Computed values

r2SCAN+rVV10 run on orthorhombic MoMnS₄ (space group #35) finished: maximum spin moment within an atomic sphere = 2.12 μB
DFT-r2SCAN run on Ta3FeN (space group Cmcm) finished: maximum spin moment within an atomic sphere = 1.73 μB
DFT-r2SCAN run on La2RhRuO8 (space group P-1) finished: maximum spin moment within an atomic sphere = 1.49 μB
r2SCAN+U run on triclinic Ca₃Mg₂FeC₆O₁₈ (space group #2) finished: maximum spin moment within an atomic sphere = 3.48 μB
r2SCAN+U+rVV10 run on monoclinic SnMnPb₂Br₈ (space group #10) finished: maximum spin moment within an atomic sphere = 4.57 μB
DFT-r2SCAN run on orthorhombic Cr₆YSi₆ (space group #38) finished: maximum spin moment within an atomic sphere = 2.11 μB
DFT-r2SCAN run on orthorhombic Zn₆Pt₅Mn (space group #65) finished: maximum spin moment within an atomic sphere = 3.91 μB
DFT-r2SCAN run on cubic Al₈Mn₅ (space group #217) finished: maximum spin moment within an atomic sphere = 3.21 μB, min E(other magnetic orders) − min E(altermagnetic orders) = -76 meV per magnetic atom
DFT-r2SCAN run on LaFeSn (space group P4/nmm) finished: maximum spin moment within an atomic sphere = 2.83 μB
DFT-r2SCAN run on tetragonal Rh₂GdSi₂ (space group #139) finished: maximum spin moment within an atomic sphere = 7.14 μB
r2SCAN+U run on monoclinic NpLaBa₂O₆ (space group #14) finished: maximum spin moment within an atomic sphere = 1.85 μB, min E(other magnetic orders) − min E(altermagnetic orders) = -0.6 meV per magnetic atom
r2SCAN+U+rVV10 run on trigonal Mn₂AgK₃Cl₈ (space group #164) finished: maximum spin moment within an atomic sphere = 4.26 μB
DFT-r2SCAN run on orthorhombic TiCrCuS₄ (space group #46) finished: maximum spin moment within an atomic sphere = 2.71 μB, min E(other magnetic orders) − min E(altermagnetic orders) = -26 meV per magnetic atom
DFT-r2SCAN run on CmPO4 (space group P21/c) finished: maximum spin moment within an atomic sphere = 6.52 μB, min E(other magnetic orders) − min E(altermagnetic orders) = -0.3 meV per magnetic atom
DFT-r2SCAN run on ScFe2RuC (space group P4/mmm) finished: maximum spin moment within an atomic sphere = 2.00 μB, min E(other magnetic orders) − min E(altermagnetic orders) = -163 meV per magnetic atom
DFT-r2SCAN run on tetragonal Rh₄Cr₃Ge (space group #139) finished: maximum spin moment within an atomic sphere = 2.93 μB
DFT-r2SCAN run on MnPd8Cu2 (space group C2/m) finished: maximum spin moment within an atomic sphere = 4.17 μB
r2SCAN+U run on orthorhombic MoGa₂MnO₈ (space group #65) finished: maximum spin moment within an atomic sphere = 2.58 μB
r2SCAN+U+rVV10 run on Mn(H2PO4)2·2H2O (space group P21/c) finished: maximum spin moment within an atomic sphere = 4.29 μB, average spin splitting in the highest 1 eV of occupied states = 0.003 eV, average spin splitting within 1 eV above the conduction band minimum = 0.004 eV, min E(other magnetic orders) − min E(altermagnetic orders) = -0.1 meV per magnetic atom
DFT-r2SCAN run on monoclinic IrBa₂Rb₂O₆ (space group #12) finished: maximum spin moment within an atomic sphere = 1.19 μB
DFT-r2SCAN run on orthorhombic ReBa₃O₅Cl₂ (space group #63) finished: maximum spin moment within an atomic sphere = 0.34 μB
DFT-r2SCAN run on orthorhombic NiV₁₂Si₃ (space group #47) finished: maximum spin moment within an atomic sphere = 0.24 μB
DFT-r2SCAN run on hexagonal Co₁₂Li₂P₇ (space group #174) finished: maximum spin moment within an atomic sphere = 0.96 μB
r2SCAN+rVV10 run on orthorhombic NpMgBa₂S₅ (space group #36) finished: maximum spin moment within an atomic sphere = 2.91 μB